Compound & Symmetry & Case & Method & Remark & Result \\
\hline
ordered SrSe₀.₂S₀.₈ & C2/m, #12 & S vacancy defect (VS), Wyckoff 4i, at 0.4 0 0.1 in direct coordinates & r2SCAN+rVV10 with HSE06 band edges & further charges may be stable & free-to-bound emission linewidth at 300 K (electron capture in charge state +2) 0.39 eV \\
ordered Ge₀.₅Si₀.₅O₂ & P3₁21, #152 & F replacing O (FO), 6c position, (x, y, z) = (0.13, 0.72, 0.79) & r2SCAN with HSE06 band edges & - & spectral width of the emission at T = 300 K (h⁺ capture, initial q = 0) 0.93 eV \\
InAlP2 & P-4m2 & O on P's site & r2SCAN with HSE06 band edges & further charges may be stable & spectral width of the emission at T = 300 K (h⁺ capture, initial q = 0) 0.44 eV \\
zinc-blende indium phosphide & - & W replacing In (WIn) & DD-RSH-CAM & - & spectral width of the emission at T = 300 K (h⁺ capture, initial q = 0) 0.20 eV \\
Sr3GeO5 & P4/ncc & Al on Ge's site & r2SCAN with HSE06 band edges & further charges may be stable & free-to-bound emission linewidth at 300 K (electron capture in charge state 0) 0.60 eV \\
RuAsSe & P2₁, #4 & O replacing Se (OSe), Wyckoff site 2a, x = 0.16, y = 0.37, z = 0.57 & r2SCAN with HSE06 band edges & - & spectral width of the emission at T = 300 K (h⁺ capture, initial q = -1) 0.31 eV \\
HfO2 & P42/nmc & Nb on Hf's site & HSE & - & spectral width of the emission at T = 300 K (h⁺ capture, initial q = 0) 0.69 eV \\
zinc silicate-II & - & Al replacing Si (AlSi) & r2SCAN with HSE06 band edges & further charges may be stable & free-to-bound emission linewidth at 300 K (electron capture in charge state 0) 0.65 eV \\